{"compound": "BPrPt4", "space_group": "P6/mmm, #191", "method": "r2SCAN+rVV10, from the Fermi surface", "mean plasma frequency [eV]": 3.93}
{"compound": "Mo2N3Ta", "space_group": "P-62m, #189", "method": "AM05", "theoretical band gap [eV]": 0.0}
{"compound": "ordered Hf0.5Zr0.5O2", "space_group": "Pmmn, #59", "system": "under uniaxial strain of +3% in the [010] direction, other dimensions fixed", "method": "BLYP", "theoretical band gap [eV]": 3.9}
{"compound": "As3RbSn3", "space_group": "Cmc2_1, #36", "method": "r2SCAN", "theoretical band gap [eV]": 1.2}